DFT results

| Formula | Space group | System | Functional | Remark | Pairwise interaction energy ΔE_int (positive = repulsive) [eV] |
|---|---|---|---|---|---|
| Zr7TaAu2C4As2 | Cm | close pair | hybrid DFT (HSE06) | doubtful: it includes the strain energy of another functional's geometry | -0.027 |